Sn(100)/B-terminated ScB$_2$(0001)
functional: r²SCAN+rVV10
work of separation: 2.39 J/m²
work of adhesion (at most twice the metal's surface energy): 1.19 J/m²
contact angle: 0 degrees
spacing: 2.20 Å

AlO$_3$V in R$\bar{3}$, #148
functional: r²SCAN+U
shear modulus: 115 GPa
Young's modulus: 297 GPa

Pu2O5 in C2/c
functional: DFT-r2SCAN
magnetisation: 0.62 T

CHfNTa in R$\bar{3}$m, #166, (11$\bar{2}$0) facet, 4.8 Å film
functional: DFT-PBEsol
work function: 3.9 eV

O$_{16}$Sr$_2$Zr$_7$ in R$\bar{3}$, #148
functional: DFT-r2SCAN
bulk over shear modulus: 2.03
longitudinal sound speed: 7.46 km/s
transverse sound speed: 4.07 km/s
mean sound speed: 4.54 km/s
Debye temperature: 578 K
minimum lattice thermal conductivity: 1.6 W/(m K)

CuS$_4$V$_2$ in Imm2, #44, at 10 GPa
functional: DFT-PBEsol
lowest optical phonon at the zone centre (negative if imaginary): -36.96 cm⁻¹

Cd$_2$Se$_3$Zn in Imm2, #44, v$_{Cd}$ center
functional: DFT-HSE06
remark: further charges may be stable
transition level above valence band (+2/0): 0.44 eV
transition level below conduction band (+2/0): 1.27 eV
transition level above valence band (0/-2): 0.65 eV
transition level below conduction band (0/-2): 1.06 eV

In$_2$O$_9$Sc$_4$ in P$\bar{3}$c1, #165, at 300 K
functional: DFT-r2SCAN
lattice thermal conductivity: 9.7 W/(m K)
isotopically pure lattice thermal conductivity: 9.7 W/(m K)
lattice thermal conductivity in 100 nm grains: 5.2 W/(m K)
lattice thermal diffusivity: 3.6 mm²/s
isochoric heat capacity: 2.67 MJ/(m³ K)
heat capacity weighted anharmonic linewidth percent of frequency: 1.6

Al$_3$Nb$_2$Ni in R$\bar{3}$m, #166
functional: DFT-HSE06
density of states within about 0.2 eV of the Fermi level: 0.415 states/eV per atom
shear modulus (Hill average): 119.8 GPa
Young's modulus (Hill average): 291.2 GPa
elastic constant C11: 324.1 GPa
elastic constant C12: 73.33 GPa
elastic constant C13: 100.5 GPa

BiAl(BO3)2 in C2, at 300 K
functional: DFT-r2SCAN
median speed (heat carriers): 2.7 km/s

Ca(HSeO$_3$)$_2$·H$_2$O in P$\bar{1}$, #2
functional: DFT-HSE06
electronic permittivity: 2.74
refractive index: 1.65
birefringence: 0.068
reflectance below the gap: 0.061
electronic polarisability: 14.4 Å³ per formula unit

Se$_5$TeZn$_6$ in P$\bar{3}$m1, #164
functional: DFT-HSE06
density of states within about 0.4 eV of the Fermi level: 0.110 states/eV per atom

C3H7NNiO7 in P212121
functional: r²SCAN+U+rVV10
mean Bader basin volume (N): 12.1 Å³
mean Bader basin volume (H): 3.8 Å³
mean Bader basin volume (Ni): 8.8 Å³
mean Bader basin volume (C): 6.3 Å³
mean Bader basin volume (O): 15.1 Å³

V$_3$Tc gate on a-ZrO$_2$
functional: DFT-r2SCAN
remark: a learned potential made the glass; this method failed a lab check: effective work function on HfO₂
effective work function: 4.019 eV

C$_4$H$_3$BrN$_2$ in P2$_1$/c, #14
functional: MS-B86bl
hole mass (harmonic mean over directions): 2.059 m_e

Ge$_4$Y$_3$Zn$_2$ in C2/m, #12
functional: DFT-r2SCAN
volume: 20 Å³ per atom

C$_6$H$_5$NO$_3$ in P2$_1$/m, #11, at 2 GPa
functional: HSE06+D3
theoretical smallest direct gap: 3.920 eV
hole mass (harmonic mean over directions): 1.755 m_e

YFe2GeP in I4mm
functional: DFT-r2SCAN
remark: metallic, and in good metals electrons carry most of the heat
bulk over shear modulus: 1.99
longitudinal sound speed: 5.63 km/s
transverse sound speed: 3.09 km/s
mean sound speed: 3.44 km/s
Debye temperature: 410 K
minimum lattice thermal conductivity: 1.1 W/(m K)

Al3B2 in Cmmm
functional: DFT-r2SCAN
magnetic moment: 0.0 μB per atom

NaLiNb2Te4 in P-3m1
functional: mBEEF
formation energy: -0.7 eV per atom

Y2Ni2B2CN in P4mm
functional: DFT-r2SCAN
colour CIELAB (L*): 71
colour CIELAB (a*): 1
colour CIELAB (b*): 0.00
colour CIELAB (C*): 1

AgHfSc in C2/m, #12
functional: DFT-r2SCAN
interband ε2 (3 eV): 13
interband ε2 (5 eV): 5.1

Fr$_2$I$_6$InSc in Fm$\bar{3}$m, #225
functional: SOGGA11
volume: 63 Å³ per atom

perovskite-type BRh$_3$Y
functional: DFT-r2SCAN
shear modulus: 93.4 GPa
Young's modulus: 241 GPa
Poisson ratio: 0.29
density: 9.32 g/cm³
hydrostatic bulk modulus: 194 GPa
universal anisotropy index: 0.31